Computed values

When CuAg2PO4 (space group P1, no. 1) is calculated with r²SCAN, the E above hull is 67 meV/atom, the cohesive energy (E_coh) is 4.30 eV per atom and the density is 6.10 g/cm³.
We ran PBEsol on Ti2NbRuN4 (space group P-6m2) and found that its cell volume per atom is 9.9 Å³ per atom.
We ran LDA on Ti6C2N(1 0 1) surface (space group P42/mnm, no. 136) (8.7 Å slab) (remark: doubtful: it includes the strain energy of another functional's geometry) and found that its E_surf is 3.20 J/m2.
We ran r2SCAN+rVV10 on GdLiNa2Br6 (space group R3, no. 146) and found that its E above hull is 23 meV/atom, its cohesive energy (E_coh) is 3.60 eV per atom and its density is 3.99 g/cm³.
We ran r2SCAN+U on ZnNiF4 (space group C2/c) and found that its ΔHf is -2.40 eV per atom.
When CrBa3O5(1 0 1) surface (space group I4/mcm, no. 140) (terminated by a half layer of O over O and Ba) is calculated with r2SCAN+U, the E_surf is 0.68 J/m2.
We ran PBEsol on VTaMo2C2 (space group Cm, no. 8) and found that its longitudinal wave velocity of the polycrystalline aggregate is 5.862 km/s, its polycrystalline transverse sound velocity is 2.581 km/s and its Debye temperature ΘD from the average sound velocity is 376.2 K.
When Ti2IrCu (space group P4/mmm) is calculated with r²SCAN, the spectral position of the reflectivity minimum is 440 nm and the R at the reflectance dip is 43 %.
We ran r²SCAN on La5ScIn6 (space group Immm) and found that its C11 is 88.8 GPa, its C12 is 46.1 GPa, its C13 is 17.6 GPa, its C22 is 74.4 GPa, its C23 is 44.4 GPa and its C33 is 99.5 GPa.
When Ag2SiSe3 (space group P21/c, no. 14) is calculated with r²SCAN, the computed VBM–CBM gap is 1.14 eV.
When a TiCoSb(110)/BaSnO3(110) junction is calculated with r2SCAN+rVV10 with HSE06 band edges, the VBO (TiCoSb − BaSnO3) is 2.50 eV and the CBO (TiCoSb − BaSnO3) is 1.31 eV.
When Cu2(SeO3)2·H2O (space group P21/c, no. 14) is calculated with r²SCAN, the net magnetic moment μ is 0.08 μB/atom.